DFT results

BaMo2O12P2 in P21/c
functional: r2SCAN meta-GGA
volume of the conventional unit cell (Z = 2): 459.0 Å³
volume per atom: 13.50 Å³

TiRu6Rh in Fm-3m
functional: r2SCAN meta-GGA
volume of the conventional unit cell: 440.0 Å³
number of atoms in the cell: 32

Zr4NbCN4 in R3m
functional: r2SCAN meta-GGA
volume of the conventional unit cell (hexagonal axes, Z = 3): 359.4 Å³

PuNaTe2 in R-3m
functional: r2SCAN+rVV10
volume of the conventional unit cell (hexagonal axes, Z = 3): 389.5 Å³
volume per atom: 32.46 Å³